Within HSE06, Y₂CrSbO₇ (space group #74) (temperature: 300) is found to have a four-phonon scattering fraction for heat-carrying phonons at 300 K (BTE, HSE06) of 17.8 % and a Λ at κ_cum/κL = 0.5 (HSE06 phonon BTE, 300 K) of 23.9 nm.

Pb4H6Cl10Si4 (space group P-1) was studied in r²SCAN+D3(BJ) (remark: doubtful), where its harmonic mean of the directional hole effective masses equals 5.082 mₑ.